Calculated properties

[BEEF-vdW] Ba₂ZnGe (R3m): unit-cell volume (hexagonal axes) = 469.0 Å³, number of formula units Z = 3, volume per atom = 39.09 Å³
[PBE] TiCl₃ (R-3c): unit-cell volume (hexagonal axes, 24 atoms) = 559.7 Å³
[r2SCAN+rVV10] Li2MgSe2 (P42/nmc): unit-cell volume (10 atoms) = 210.3 Å³, volume per atom = 21.03 Å³
[LDA] VRe (Pm-3m): unit-cell volume (Z = 1) = 26.75 Å³
[SevenNet-0 (machine-learned potential)] Rb₄Ta₃NbO₁₂ (Im-3m): unit-cell volume = 542.9 Å³, number of formula units Z = 2
[optPBE-vdW] CsAu (Fm-3m): unit-cell volume = 399.3 Å³, number of atoms in the cell = 8, volume per atom = 49.92 Å³
[HSE06] Rh₈Cu (I4/mmm): unit-cell volume (Z = 2) = 241.7 Å³
[MACE-MPA-0 (machine-learned potential)] V₄MoN₅ (R-3m): unit-cell volume (hexagonal axes, Z = 3) = 267.2 Å³